Simulation summary

compound; space group; functional; elastic stiffness C11 [GPa]; elastic stiffness C12 [GPa]; elastic stiffness C13 [GPa]; elastic stiffness C22 [GPa]; elastic stiffness C23 [GPa]; elastic stiffness C33 [GPa]
Y₃AuO; Cmcm; DFT-r2SCAN; 152; 66.0; 65.6; 139; 62.6; 135